PtNi7Ge7Si [Cm] | MACE-MPA-0 (machine-learned potential) | unit cell volume: 446.2 Å³ | number of atoms in the cell: 32 | volume per atom: 13.95 Å³
FrLuSe2 [R-3m] | PET-MAD-S 1.6+D3(BJ) (machine-learned potential) | unit cell volume (hexagonal axes, Z = 3): 383.3 Å³ | volume per atom: 31.94 Å³
PdNi3SiGe3 [Pm] | LDA | unit cell volume (Z = 1): 105.7 Å³
SrBe2N2 [I4/mcm] | r2SCAN | unit cell volume: 237.7 Å³ | number of atoms in the cell: 20 | volume per atom: 11.89 Å³